rigid-ion Morse (force field) gives ZnO (zinc oxide) (biaxially strained by +3.6% in the (0001) plane, cell otherwise fixed) an energy relative to the unstrained structure of 29.79 meV/atom and a mean in-plane stress (negative in compression) of 10.40 GPa.
DFT (LDA) gives C (carbon) [R-3m, rhombohedral] (under biaxial strain of +2.4% in the (0001) plane) an energy relative to the unstrained structure of 36.74 meV/atom and a mean in-plane stress (negative in compression) of 27.11 GPa.